DFT results

crystal; symmetry; functional; heat of formation [eV atom⁻¹]
Sr2Y2O5; Pnma; r2SCAN meta-GGA; -3.38
RbCuCrCl6; C2; r2SCAN+U+rVV10; -1.36
orthorhombic U2Co3Al9; Cmcm; r2SCAN meta-GGA; -0.38
rhombohedral ScOF; R-3m; r2SCAN meta-GGA; -4.00